DFT results

Formula; Space group; Functional; 450 nm reflectance [%]; 550 nm reflectance [%]; 633 nm reflectance [%]; 650 nm reflectance [%]
Sc₆BiSb₃As₂; C2/m; r²SCAN; 46; 42; 43; 43
Sb3As; Pmm2; r2SCAN+rVV10; 75; 74; 71; 71
Dy2Mn3Cu9P7; P-6; r²SCAN; 47; 50; 51; 51
Rb₄Zn₇As₇; Cmcm; r2SCAN+rVV10; 33; 29; 28; 28
Mo₃ReBe₈; P3m1; r²SCAN; 57; 58; 59; 58
Au₃Sn₂Ge₂; C2/m; r²SCAN; 72; 73; 74; 75